Calculated properties

Calculations on Ba2 Pt1 (P-3m1, no. 164) with r²SCAN+rVV10 yield a layer exfoliation energy of 32.5 meV/Å².